Computed values

compound & symmetry & method & result & observed \\
\hline
Br6 Ca1 Cd2 & C2/m & r2SCAN+rVV10 & energy above the convex hull 9 meV/atom; E$_{coh}$ 2.99 eV per atom; ρ 4.59 g/cm3 & - \\
Ca3 Ge3 O12 Sc2 & Ia$\bar{3}$d & DFT-r2SCAN & energy above the convex hull 0.0 meV/atom; E$_{coh}$ 5.94 eV per atom; ρ 4.21 g/cm3 & - \\
Bi1 Cu1 S2 & Pm & DFT-r2SCAN & energy above the convex hull 55 meV/atom; E$_{coh}$ 3.33 eV per atom; ρ 6.25 g/cm3; energy of formation including the spin-orbit interaction -0.246 eV per atom & Bi1 Cu1 S2 (Pnma): formation enthalpy = -138.2 kJ/mol (298 K, EMF); Bi1 Cu1 S2 (emplectite, Pnma): density = 6.38 g/cm³ (298 K) \\
Ag1 As1 Na2 S4 & I$\bar{4}$ & r2SCAN+rVV10 & energy above the convex hull 30 meV/atom; E$_{coh}$ 3.24 eV per atom; ρ 3.28 g/cm3 & - \\
ordered Sn$_{0.5}$Ge$_{0.5}$Se$_2$ & P$\bar{4}$2c & r2SCAN+rVV10 & energy above the convex hull 39 meV/atom; E$_{coh}$ 3.39 eV per atom; ρ 4.93 g/cm3; energy of formation including the spin-orbit interaction -0.332 eV per atom & - \\
FeO & C2/c & r2SCAN+U & energy above the convex hull 10 meV/atom; ρ 5.79 g/cm3 & FeO (Fm-3m): density = 5.86 g/cm³ (298 K) \\
K2PaNp2Se6 & C2/m & r2SCAN+rVV10 & energy above the convex hull 23 meV/atom; E$_{coh}$ 4.91 eV per atom; ρ 5.83 g/cm3; energy of formation including the spin-orbit interaction -1.712 eV per atom & - \\
Cl6 Cu1 In1 K1 & C2 & r2SCAN+rVV10 & energy above the convex hull 24 meV/atom; E$_{coh}$ 3.15 eV per atom; ρ 2.97 g/cm3 & - \\
B2 O7 Zn4 & C2 & DFT-r2SCAN & energy above the convex hull 120 meV/atom; E$_{coh}$ 4.85 eV per atom; ρ 3.89 g/cm3 & - \\
C8H5F2N3S & P21/c & r2SCAN+rVV10 & energy above the convex hull 323 meV/atom; E$_{coh}$ 5.05 eV per atom; ρ 1.78 g/cm3 & - \\
ordered KMg$_{0.5}$Hg$_{0.5}$I$_3$ & P1 & r2SCAN+rVV10 & energy above the convex hull 43 meV/atom; E$_{coh}$ 2.42 eV per atom; ρ 4.13 g/cm3; energy of formation including the spin-orbit interaction -1.093 eV per atom & - \\
Br2 I4 In2 Np1 & C2/m & r2SCAN+rVV10 & energy above the convex hull 126 meV/atom; E$_{coh}$ 3.08 eV per atom; ρ 5.27 g/cm3; energy of formation including the spin-orbit interaction -0.875 eV per atom & - \\
ordered Rb$_{0.5}$Na$_{0.5}$AgCl$_2$ & I222 & r2SCAN+rVV10 & energy above the convex hull 52 meV/atom; E$_{coh}$ 3.09 eV per atom; ρ 3.69 g/cm3 & - \\
C$_{13}$H$_9$NO$_4$ & P$\bar{1}$ & r2SCAN+rVV10 & energy above the convex hull 372 meV/atom; E$_{coh}$ 5.22 eV per atom; ρ 1.63 g/cm3 & - \\
BaSr2IrO5 & Immm & DFT-r2SCAN & energy above the convex hull 6 meV/atom; E$_{coh}$ 5.37 eV per atom; ρ 7.10 g/cm3; energy of formation including the spin-orbit interaction -2.387 eV per atom & - \\
Sn1 Sr1 Te2 & P4/mmm & r2SCAN+rVV10 & energy above the convex hull 32 meV/atom; E$_{coh}$ 3.73 eV per atom; ρ 5.54 g/cm3; energy of formation including the spin-orbit interaction -1.119 eV per atom & - \\
As2 Hf1 Mn1 O8 & I$\bar{4}$m2 & r2SCAN+U & energy above the convex hull 6 meV/atom; ρ 6.05 g/cm3; energy of formation including the spin-orbit interaction -2.200 eV per atom & - \\
As1 H1 Na2 & I4mm & DFT-r2SCAN & energy above the convex hull 0.0 meV/atom; E$_{coh}$ 2.28 eV per atom; ρ 2.34 g/cm3 & - \\
Ba1 S4 Y2 & Pnma & r2SCAN+rVV10 & energy above the convex hull 0.0 meV/atom; E$_{coh}$ 5.83 eV per atom; ρ 4.13 g/cm3 & density = 4.1 g/cm³ (CaFe2O4 type, pycnometry) \\
K2 Sr1 Te4 U1 & P2/m & r2SCAN+rVV10 & energy above the convex hull 8 meV/atom; E$_{coh}$ 3.90 eV per atom; ρ 5.05 g/cm3 & - \\
Ag6Cl5F & C2/m & DFT-r2SCAN & energy above the convex hull 4 meV/atom; E$_{coh}$ 2.77 eV per atom; ρ 5.81 g/cm3 & - \\
Ba4Sb2O & I4mm & r2SCAN+rVV10 & energy above the convex hull 0.0 meV/atom; E$_{coh}$ 4.29 eV per atom; ρ 5.33 g/cm3; energy of formation including the spin-orbit interaction -1.815 eV per atom & - \\
Fe1 Sb4 & C222$_1$ & DFT-r2SCAN & energy above the convex hull 116 meV/atom; E$_{coh}$ 2.85 eV per atom; ρ 7.46 g/cm3; energy of formation including the spin-orbit interaction 0.118 eV per atom & - \\
F11 Ni6 O1 & P1 & r2SCAN+U & energy above the convex hull 34 meV/atom; ρ 4.81 g/cm3 & - \\
Cl1 H2 La1 O2 & Pnma & DFT-r2SCAN & energy above the convex hull 0.0 meV/atom; E$_{coh}$ 4.91 eV per atom; ρ 4.32 g/cm3 & - \\
Hf1 O6 Sn1 Ti1 & P4$_2$nm & DFT-r2SCAN & energy above the convex hull 51 meV/atom; E$_{coh}$ 6.43 eV per atom; ρ 6.96 g/cm3; energy of formation including the spin-orbit interaction -2.944 eV per atom & - \\
Cs5CuO2Se & P4/mmm & r2SCAN+rVV10 & energy above the convex hull 9 meV/atom; E$_{coh}$ 3.06 eV per atom; ρ 4.40 g/cm3 & - \\
Tl2Pb3ThTe6 & C2/m & r2SCAN+rVV10 & energy above the convex hull 13 meV/atom; E$_{coh}$ 3.64 eV per atom; ρ 7.94 g/cm3; energy of formation including the spin-orbit interaction -0.627 eV per atom & - \\
TlCaTeI & R3m & r2SCAN+rVV10 & energy above the convex hull 34 meV/atom; E$_{coh}$ 3.42 eV per atom; ρ 5.57 g/cm3; energy of formation including the spin-orbit interaction -1.252 eV per atom & - \\
Bi2 Pb2 S1 Te4 & P$\bar{3}$m1 & r2SCAN+rVV10 & energy above the convex hull 10 meV/atom; E$_{coh}$ 3.11 eV per atom; ρ 7.73 g/cm3; energy of formation including the spin-orbit interaction -0.308 eV per atom & - \\
Ba1 O4 Pu1 Rb1 & I4mm & r2SCAN+U & energy above the convex hull 0.0 meV/atom; ρ 6.83 g/cm3 & - \\
Cu1 Lu1 Pb1 S3 & Cmcm & DFT-r2SCAN & energy above the convex hull 0.0 meV/atom; E$_{coh}$ 4.59 eV per atom; ρ 7.15 g/cm3; energy of formation including the spin-orbit interaction -1.225 eV per atom & Cu1 Lu1 Pb1 S3 (phase not stated): density = 7.124 g/cm³ (orthorhombic, calculated from X-ray cell) \\